Calculated properties

## monoclinic V6RuIr5 (P2/m, monoclinic)
r2SCAN results
energy above hull: 60 meV/atom
cohesive energy: 6.33 eV/atom
states at Fermi level: 0.81 per eV per atom
unenhanced Sommerfeld coefficient: 22.9 mJ/(mol K²)
density: 13.8 g/cm³
formation energy with spin-orbit coupling: -0.501 eV/atom

## Y3ScAg2 (P4/mmm)
r2SCAN results
energy above hull: 35 meV/atom
cohesive energy: 3.87 eV/atom
states at Fermi level: 0.78 per eV per atom
unenhanced Sommerfeld coefficient: 10.98 mJ/(mol K²)
density: 5.64 g/cm³

## Cs2NaCu2Cl6 (C2/m)
r²SCAN+rVV10 results
energy above hull: 38 meV/atom
cohesive energy: 3.29 eV/atom
states at Fermi level: 0.57 per eV per atom
unenhanced Sommerfeld coefficient: 14.7 mJ/(mol K²)
density: 3.39 g/cm³

## tetragonal RhPd6Au (P4/mmm, tetragonal)
r2SCAN results
energy above hull: 29 meV/atom
cohesive energy: 4.18 eV/atom
states at Fermi level: 1.04 per eV per atom
unenhanced Sommerfeld coefficient: 19.60 mJ/(mol K²)
density: 12.83 g/cm³
formation energy with spin-orbit coupling: -0.002 eV/atom

## orthorhombic Cu2Au (Pnma, orthorhombic)
r2SCAN results
energy above hull: 8 meV/atom
cohesive energy: 3.78 eV/atom
states at Fermi level: 0.30 per eV per atom
unenhanced Sommerfeld coefficient: 2.13 mJ/(mol K²)
density: 13.21 g/cm³
formation energy with spin-orbit coupling: -0.051 eV/atom

## trigonal CsSrMn2Br8 (P-3, trigonal)
r²SCAN+U+rVV10 results
energy above hull: 125 meV/atom
states at Fermi level: 0.79 per eV per atom
unenhanced Sommerfeld coefficient: 22.3 mJ/(mol K²)
density: 3.89 g/cm³

## rhombohedral Pd6Bi (R-3m, rhombohedral)
r2SCAN results
energy above hull: 41 meV/atom
cohesive energy: 3.97 eV/atom
states at Fermi level: 0.50 per eV per atom
unenhanced Sommerfeld coefficient: 8.26 mJ/(mol K²)
density: 12.38 g/cm³
formation energy with spin-orbit coupling: -0.097 eV/atom

## monoclinic NaMn3Cl8 (C2/m, monoclinic)
r²SCAN+U+rVV10 results
energy above hull: 20 meV/atom
states at Fermi level: 0.27 per eV per atom
unenhanced Sommerfeld coefficient: 7.7 mJ/(mol K²)
density: 2.83 g/cm³

## MgZn2-type TiZn2
r2SCAN results
energy above hull: 0.0 meV/atom
cohesive energy: 2.83 eV/atom
states at Fermi level: 0.47 per eV per atom
unenhanced Sommerfeld coefficient: 3.36 mJ/(mol K²)
density: 6.70 g/cm³

## hexagonal TaMoCo6 (P-6m2, hexagonal)
r2SCAN results
energy above hull: 73 meV/atom
cohesive energy: 5.23 eV/atom
states at Fermi level: 0.57 per eV per atom
unenhanced Sommerfeld coefficient: 10.64 mJ/(mol K²)
density: 11.12 g/cm³
formation energy with spin-orbit coupling: 0.010 eV/atom

## rhombohedral Sr3Rh7Sn2 (R-3m, rhombohedral)
r2SCAN results
energy above hull: 28 meV/atom
cohesive energy: 4.58 eV/atom
states at Fermi level: 0.82 per eV per atom
unenhanced Sommerfeld coefficient: 23.3 mJ/(mol K²)
density: 8.63 g/cm³
formation energy with spin-orbit coupling: -0.416 eV/atom

## MgSc6Te8 (Fm-3m)
r²SCAN+rVV10 results
energy above hull: 65 meV/atom
cohesive energy: 4.46 eV/atom
states at Fermi level: 0.41 per eV per atom
unenhanced Sommerfeld coefficient: 14.4 mJ/(mol K²)
density: 5.46 g/cm³
formation energy with spin-orbit coupling: -1.306 eV/atom